Nb2MoAl (P4/mmm) by PET-MAD-S 1.6 (machine-learned potential) -> energy relative to the Fm-3m order -20.09 meV/atom
TiNiCo6 (P4/mmm), 33% unlike-species pairs, P4/mmm ordering by SevenNet-0 (machine-learned potential) -> energy relative to the Fm-3m order -11.35 meV/atom